Rb3AgCu2F9 (space group P-3m1, No. 164) | DFT (r2SCAN) | energy above the hull (EAH) 18 meV/atom | cohesive energy of the solid 3.67 eV/atom | calculated density 5.03 g cm⁻³
LaTeI (space group Pmmn, No. 59) | r2SCAN+rVV10 | energy above the hull (EAH) 76 meV/atom | cohesive energy of the solid 4.49 eV/atom | calculated density 5.06 g cm⁻³ | formation energy per atom including spin-orbit coupling -1.749 eV/atom
AgZnF3 (space group P4/mbm, No. 127) | DFT (r2SCAN) | energy above the hull (EAH) 0.0 meV/atom | cohesive energy of the solid 3.42 eV/atom | calculated density 6.18 g cm⁻³
C18H18N6O12 (space group P-1, No. 2) | r2SCAN+rVV10 | energy above the hull (EAH) 423 meV/atom | cohesive energy of the solid 4.79 eV/atom | calculated density 1.62 g cm⁻³
K2Li2PuO4 (space group C2/m, No. 12) | r2SCAN+U | energy above the hull (EAH) 18 meV/atom | calculated density 5.20 g cm⁻³
Rb3V5O14 (space group P31m) | DFT (r2SCAN) | energy above the hull (EAH) 0.0 meV/atom | cohesive energy of the solid 5.52 eV/atom | calculated density 3.50 g cm⁻³
C10H18MnN4O10 (space group C2/m, No. 12) | r2SCAN+U+rVV10 | energy above the hull (EAH) 186 meV/atom | calculated density 1.81 g cm⁻³
TlAuUS3 (space group Cmcm, No. 63) | r2SCAN+rVV10 | energy above the hull (EAH) 19 meV/atom | cohesive energy of the solid 4.61 eV/atom | calculated density 8.21 g cm⁻³ | formation energy per atom including spin-orbit coupling -1.014 eV/atom
CdGaAlS4 (space group I-4) | DFT (r2SCAN) | energy above the hull (EAH) 2 meV/atom | cohesive energy of the solid 3.76 eV/atom | calculated density 3.51 g cm⁻³
YCuTe2 (space group P2/m, No. 10) | r2SCAN+rVV10 | energy above the hull (EAH) 22 meV/atom | cohesive energy of the solid 4.43 eV/atom | calculated density 6.16 g cm⁻³ | formation energy per atom including spin-orbit coupling -1.046 eV/atom
Mg3TeSe2 (space group Cc, No. 9) | r2SCAN+rVV10 | energy above the hull (EAH) 27 meV/atom | cohesive energy of the solid 3.52 eV/atom | calculated density 3.51 g cm⁻³ | formation energy per atom including spin-orbit coupling -1.294 eV/atom
AgHg2AsO4 (space group Pbam, No. 55) | DFT (r2SCAN) | energy above the hull (EAH) 0.0 meV/atom | cohesive energy of the solid 3.08 eV/atom | calculated density 8.09 g cm⁻³ | formation energy per atom including spin-orbit coupling -0.829 eV/atom
NaFe3Cl9 (space group Cc, No. 9) | r2SCAN+U+rVV10 | energy above the hull (EAH) 100 meV/atom | calculated density 2.34 g cm⁻³
LiMnO(PO4) (space group P-1, No. 2) | r2SCAN+U | energy above the hull (EAH) 18 meV/atom | calculated density 3.61 g cm⁻³
Lu3Mg2VS8 (space group R-3m, No. 166) | DFT (r2SCAN) | energy above the hull (EAH) 39 meV/atom | cohesive energy of the solid 5.11 eV/atom | calculated density 4.67 g cm⁻³
Na14Mn2O9 (space group P-3, No. 147) | r2SCAN+U | energy above the hull (EAH) 0.0 meV/atom | calculated density 2.71 g cm⁻³
K4CaPu3O12 (space group Im-3m, No. 229) | r2SCAN+U | energy above the hull (EAH) 0.0 meV/atom | calculated density 6.03 g cm⁻³
Se2S (space group P1, No. 1) | r2SCAN+rVV10 | energy above the hull (EAH) 59 meV/atom | cohesive energy of the solid 2.77 eV/atom | calculated density 3.58 g cm⁻³
Rb2LiNp3O12 (space group R-3m) | DFT (r2SCAN) | energy above the hull (EAH) 53 meV/atom | cohesive energy of the solid 5.37 eV/atom | calculated density 5.84 g cm⁻³ | formation energy per atom including spin-orbit coupling -2.634 eV/atom
CaCd3O4 (space group Cmmm, No. 65) | DFT (r2SCAN) | energy above the hull (EAH) 3 meV/atom | cohesive energy of the solid 3.84 eV/atom | calculated density 6.95 g cm⁻³
juangodoyite Na2Cu(CO3)2 (space group P21/c) | DFT (r2SCAN) | energy above the hull (EAH) 0.0 meV/atom | cohesive energy of the solid 5.07 eV/atom | calculated density 3.01 g cm⁻³; vs measured: density = 2.984 g/cm³ (juangodoyite, powder, calculated from X-ray cell)
Sr2Al3O6F (space group P-1, No. 2) | DFT (r2SCAN) | energy above the hull (EAH) 0.0 meV/atom | cohesive energy of the solid 6.14 eV/atom | calculated density 3.74 g cm⁻³
C14H13NOS (space group P2_1, No. 4) | r2SCAN+rVV10 | energy above the hull (EAH) 230 meV/atom | cohesive energy of the solid 4.99 eV/atom | calculated density 1.49 g cm⁻³
Ba3Al2HfO8 (space group P-3m1, No. 164) | DFT (r2SCAN) | energy above the hull (EAH) 50 meV/atom | cohesive energy of the solid 6.36 eV/atom | calculated density 6.05 g cm⁻³ | formation energy per atom including spin-orbit coupling -3.329 eV/atom
In6PuO12 (space group R-3, No. 148) | r2SCAN+U | energy above the hull (EAH) 67 meV/atom | calculated density 7.68 g cm⁻³
CuPtSbO6 (space group C2/c, No. 15) | r2SCAN+U | energy above the hull (EAH) 99 meV/atom | calculated density 7.77 g cm⁻³ | formation energy per atom including spin-orbit coupling -0.972 eV/atom
Li3VCl6 (space group C2, No. 5) | r2SCAN+U | energy above the hull (EAH) 7 meV/atom | calculated density 2.35 g cm⁻³
LiPb2GaCl6 (space group R3, No. 146) | r2SCAN+rVV10 | energy above the hull (EAH) 118 meV/atom | cohesive energy of the solid 3.25 eV/atom | calculated density 4.21 g cm⁻³ | formation energy per atom including spin-orbit coupling -1.317 eV/atom
barium hydroxide (space group P2_1/c, No. 14) | DFT (r2SCAN) | energy above the hull (EAH) 0.0 meV/atom | cohesive energy of the solid 4.42 eV/atom | calculated density 4.58 g cm⁻³; vs measured: density = 4.495 g/cm³ (monoclinic)
FeTi4(PO4)6 (space group P-1, No. 2) | r2SCAN+U | energy above the hull (EAH) 0.0 meV/atom | calculated density 3.08 g cm⁻³
KNiU2S4 (space group Cmcm, No. 63) | DFT (r2SCAN) | energy above the hull (EAH) 17 meV/atom | cohesive energy of the solid 5.14 eV/atom | calculated density 6.39 g cm⁻³ | formation energy per atom including spin-orbit coupling -1.592 eV/atom
Cd4ZnO5 (space group R3m, No. 160) | DFT (r2SCAN) | energy above the hull (EAH) 110 meV/atom | cohesive energy of the solid 3.22 eV/atom | calculated density 6.44 g cm⁻³